Compound, Symmetry, Theory, Volume of the unit cell [Å³], Number of atoms in the cell
IrRbCs2O6, "Fm-3m, cubic", GGA-PBEsol, 758.0, 40